Calculated properties

| formula | system | method | zero phonon line (electron capture at charge 0) [eV] | relaxation energy (electron capture at charge 0) [eV] | mean phonon energy (electron capture at charge 0) [meV] | classical barrier to nonradiative capture (electron capture at charge 0) [eV] | emission peak if radiative (electron capture at charge 0) [eV] | emission width at 300 K (electron capture at charge 0) [eV] |
|---|---|---|---|---|---|---|---|---|
| lambda-PrBO3 | Mg atom occupying a Pr lattice site | r2SCAN with HSE06 band edges | 5.38 | 1.26 | 70 | 3.38 | 4.12 | 0.75 |